Calculated properties

1. Ni2GeO4 (Fd-3m), (310) surface: r2SCAN+U surface energy 1.95 J/m²
2. TaW2B (Cmcm), (131) surface: r²SCAN surface energy 3.65 J/m²
3. SrNiSi(001) (P213, #198), 9.4 Å film: GGA-PBEsol surface energy 1.27 J/m²
4. gadolinium cuprate (Gd2CuO4) (Cmce, #64), (100) surface, top layer a half layer of CuO2, then Gd: r²SCAN surface energy 1.37 J/m²
5. CsMgBi (P4/nmm), (100) surface, 7.5 Å film: GGA-PBEsol surface energy 0.38 J/m²
6. Fe2CoGa (F-43m), (210) surface: r²SCAN surface energy 2.10 J/m²
7. Rb2VCl4Br2(100) (I4/mmm, #139), 10.6 Å film: MACE-MPA-0 (machine-learned potential) surface energy 0.06 J/m²
8. Nb4BeSi(001) (P4/mcc, #124): r²SCAN surface energy 2.73 J/m²
9. CuCd2InS4(111) (I-42m, #121): r²SCAN (remark: may be polar) surface energy 0.65 J/m²
10. Hf2Zr2C3O(0001) (R-3m, #166): r²SCAN surface energy 1.23 J/m²
11. AlZrTe3Cl(0001) (P-3m1, #164): r2SCAN+D4 surface energy 0.06 J/m²
12. TaPd5Al4(110) (P4/mmm, #123), 4.2 Å film: optPBE-vdW (remark: doubtful: it includes the strain energy of another functional's geometry) surface energy 1.46 J/m²